Calculated properties

crystal	symmetry	theory	remark	ΔH_mix relative to AlCo2Ni (P4/mmm) and AlRh2Ni (P4/mmm) [meV per atom]
Al2CoRh3Ni2	Fmmm	PET-OMat-S (machine-learned potential)	doubtful: the cell and its end members may not have kept one structure	21.98